{"formula": "H6MnNaRb", "sg": "F-43m", "xc": "rSCAN", "net magnetization [μB per atom]": 0.33}
{"formula": "Heusler HfPd2Sn", "sg": "Fm-3m", "case": "+0.8% isotropic strain within the (001) plane", "xc": "DFT (PBEsol)", "density of states within about 0.2 eV of the Fermi energy [states/eV per atom]": 0.401, "average Fermi velocity [10⁵ m/s]": 5.224, "strain energy per atom [meV per atom]": -0.316, "direction-averaged in-plane stress σ_ip (positive for tension) [GPa]": -0.289}
{"formula": "AuMg8Zn2", "sg": "C2/m", "xc": "r2SCAN meta-GGA", "small-sphere absorption in water over the 400–700 nm range [μm²/μm³]": 7.9, "small-sphere absorption in water over the 700–1350 nm range [μm²/μm³]": 2.4}
{"formula": "ZnInPTe", "sg": "R3m", "case": "(01-15) surface", "xc": "r2SCAN meta-GGA", "remark": "may be polar", "E_surf [J m-2]": 0.68}
{"formula": "Co2CrMn3O24P6", "sg": "P1", "xc": "HSE06 hybrid DFT", "maximum absolute site-projected moment within Mn spheres [μ_B]": 3.29, "maximum absolute site-projected moment within Co spheres [μ_B]": 2.68, "maximum absolute site-projected moment within Cr spheres [μ_B]": 2.41}
{"formula": "FeGd2O7Sb", "sg": "Imma", "xc": "r²SCAN+U", "mean-field transition temperature T_MF [K]": 238, "Weiss temperature θ_W [K]": -52, "width of the magnon spectrum [meV]": 25, "spin-wave velocity along the fastest direction [km/s]": 1.6}
{"formula": "Nb3O24P6Sc", "sg": "R3", "xc": "r2SCAN meta-GGA", "single-crystal elastic constant C15 [GPa]": 0.1}
{"formula": "Br8CdLi3Tl3", "sg": "R-3m", "xc": "r²SCAN+rVV10", "Li–Br nearest-neighbor distance [Å]": 2.76, "Cd–Br nearest-neighbor distance [Å]": 2.79, "Tl–Br nearest-neighbor distance [Å]": 3.27}
{"formula": "Si2Ta3Zr", "sg": "Fmm2", "xc": "r2SCAN meta-GGA", "bulk modulus [GPa]": 200}
{"formula": "BCo3FeLa", "sg": "P6/mmm", "xc": "r²SCAN + spin-orbit coupling", "m_L(Fe) with spins along the c direction [μ_B]": 0.031, "m_L(Co) with spins along the c direction [μ_B]": 0.050, "local orbital moment on Co for spin quantisation along the a axis [μ_B]": 0.048}
{"formula": "CuScHfS4", "sg": "Imma", "xc": "r2SCAN meta-GGA", "energy above the hull (EAH) [meV per atom]": 0.0, "cohesive energy [eV atom⁻¹]": 5.38, "D_calc [g/cc]": 4.92, "ΔH_f (incl. SOC) [eV atom⁻¹]": -1.654}
{"formula": "CrBe12", "sg": "I4/mmm", "xc": "r2SCAN meta-GGA", "net magnetization [μB per atom]": 0.15, "experiment": "saturation moment per atom = 0.023 μB (Mn12Th type)"}